First-principles data

At the DFT (r2SCAN) level, the (100) surface plane of Cu₂In₂O₅ (copper indium oxide) (#33) (terminated by a half layer of O over Cu, In, a half layer of O, O, 2 O, In, Cu, Cu, In, 2 O, O, 2 O, In, Cu, Cu, In, 2 O and O) shows an onset of empty surface states below the bulk CB edge of 0.24 eV and a direction-averaged surface stress (tensile positive) of 0.3 N/m.
At the r²SCAN+U level, a (010)-oriented orthorhombic bismuth chromite surface (terminated by a half layer of BiO over O) shows an onset of empty surface states below the bulk CB edge of 0.68 eV and a direction-averaged surface stress (tensile positive) of 1.5 N/m.
According to DFT (r2SCAN), a (001)-oriented Cu₂(PO₄)F surface (#15) (terminated by a half layer of Cu over OF, 2 O, Cu, O, P, P, O, Cu, 2 O, OF, 2 Cu and OF) has an onset of empty surface states below the bulk CB edge of 0.38 eV and a direction-averaged surface stress (tensile positive) of 0.3 N/m.